Within r2SCAN, the Hf-Co-Zn compound HfCo4Zn8 (I4/mmm, No. 139) is found to have a convex hull distance ΔE_hull of 25 meV/atom, an E_coh of 2.95 eV atom⁻¹, a density of states at the Fermi level of 0.45 per eV per atom, an unenhanced Sommerfeld coefficient γ of 13.7 mJ/(mol K²), a crystallographic density D_x of 8.93 g/cm^3 and a heat of formation with spin-orbit effects included of -0.100 eV atom⁻¹.

Within PET-MAD, harmonic, at constant volume, on a structure that the potential relaxed and DFT didn't, the barium calcium tin antimonide BaCaSn2Sb4 (P21/m, No. 11) is found to have a harmonic heat capacity at 298 K by a learned potential of 195.2 J/(mol K).

the rhodium thorium bromide RhTh2Br2 (R-3m, No. 166) was studied in r2SCAN+rVV10, where its convex hull distance ΔE_hull equals 0.0 meV/atom, its E_coh equals 5.70 eV atom⁻¹, its density of states at the Fermi level equals 0.56 per eV per atom, its unenhanced Sommerfeld coefficient γ equals 6.65 mJ/(mol K²), its crystallographic density D_x equals 8.01 g/cm^3 and its heat of formation with spin-orbit effects included equals -1.405 eV atom⁻¹.

BaLaCuO2(BO3) (P4bm, No. 100) was studied in r2SCAN, quasi-harmonic to first order, at constant pressure, with the electrons' part, if any, where its r2SCAN-calculated heat capacity Cp at 300 K equals 174.6 J/(mol K).

the lanthanum iridium germanide La4Ir4Ge3 (C2/c, No. 15) was studied in r2SCAN, where its convex hull distance ΔE_hull equals 0.0 meV/atom, its E_coh equals 6.01 eV atom⁻¹, its density of states at the Fermi level equals 0.31 per eV per atom, its unenhanced Sommerfeld coefficient γ equals 8.0 mJ/(mol K²), its crystallographic density D_x equals 10.71 g/cm^3 and its heat of formation with spin-orbit effects included equals -0.912 eV atom⁻¹.

the Cs-Pt-Bi compound Cs5PtBi2 (R-3m, No. 166) was studied in r2SCAN+rVV10, where its convex hull distance ΔE_hull equals 34 meV/atom, its E_coh equals 2.35 eV atom⁻¹, its density of states at the Fermi level equals 0.49 per eV per atom, its unenhanced Sommerfeld coefficient γ equals 9.20 mJ/(mol K²), its crystallographic density D_x equals 5.96 g/cm^3 and its heat of formation with spin-orbit effects included equals -0.458 eV atom⁻¹.

the copper silver aluminum telluride CuAgAl2Te4 (I-4, No. 82) was studied in PET-OMAD-S (machine-learned potential), where its orientation-averaged linear thermal expansion coefficient α_L(300 K) equals 6.758 ×10⁻⁶ K⁻¹, its heat-capacity-weighted average of the mode Grüneisen parameters at 300 K equals 0.763, its Cp (300 K) equals 189.20 J/(mol K) and its standard entropy at 298.15 K equals 320.56 J/(mol K).

Within PBEsol+DMFT, D022 VNi3 (I4/mmm) is found to have a Sommerfeld coefficient γ of 7.568 mJ/(mol K²).